Calculated properties

Within derived from AMSET without the carriers' screening of phonons (r²SCAN's bands fitted to HSE06's, with spin-orbit coupling), and from the phonons' Boltzmann equation (r²SCAN+rVV10), Ga2AlTe3 (#12) is found to have a p-type zT_max at 600 K with κ_lat extrapolated from 300 K of 0.251. Within r²SCAN+U+rVV10, MnThBr6 (#162) is found to have a magnetic moment of 0.00 μB/atom. 3R-silver indium oxide (uniaxially strained by -2% along [11-20]) was studied in HSE06 hybrid DFT, where its lowest Γ-point phonon frequency excluding acoustic modes (imaginary reported as negative) equals 80.62 cm^-1. Electrons in Cs4Mg3H10 (#64) was studied in HSE06 + SOC, where its (S²σ/τ)_max at T = 300 K equals 8.2 ×10¹⁰ W/(m K² s), its (S²σ/τ)_max at T = 600 K equals 23 ×10¹⁰ W/(m K² s) and its (S²σ/τ)_max at T = 900 K equals 36 ×10¹⁰ W/(m K² s). Within r2SCAN meta-GGA, Ti2Rh5Au (#55) is found to have a ΔEf of -0.64 eV atom⁻¹. In2IrO6 (#136) was studied in r2SCAN meta-GGA, where its DOS-weighted average phonon frequency ωav equals 357 cm^-1, its Debye temperature from the mean phonon frequency equals 685 K, its ZPE equals 66.4 meV atom⁻¹ and its constant-volume specific heat (Cv, 298 K) equals 0.330 kJ/(kg K). Within r2SCAN meta-GGA, XA-type Co2FeAl is found to have a B0 of 171 GPa. Hf3SiO8 (#71) was studied in HSE06 hybrid DFT (remark: doubtful: it includes the strain energy of another functional's geometry), where its energy relative to the composition-weighted average of SiO2 and HfO2 in their P42/mnm forms equals 116.7 meV atom⁻¹.